orthorhombic MgHg2Te3 in Imm2 | r²SCAN | mean atomic volume 34.9 A^3/atom